Crystal  Symmetry  Theory  Remark  Mixing enthalpy with respect to R$\bar{3}$ Ti$_{4}$Ir$_{3}$ and R$\bar{3}$ Ti$_{4}$Ru$_{3}$ [meV/atom]
triclinic Ti$_{4}$Ru$_{2}$Ir  P$\bar{1}$  LDA  doubtful: it includes the strain energy of another functional's geometry  -36.26